Computed values

Calculations on Y4IrTe2Se (space group P2/m) with r2SCAN+rVV10 yield a mean Bader charge (Y) of 1.73 e, a mean Bader charge (Ir) of -2.57 e, a mean Bader charge (Te) of -1.40 e and a mean Bader charge (Se) of -1.53 e.